| Formula | Space group | Method | Unit-cell volume [Å³] | Number of formula units Z | Volume per atom [Å³] |
|---|---|---|---|---|---|
| Ga4Se3Te | No. 156 | PBE+D3(BJ) | 205.7 | 1 | 25.72 |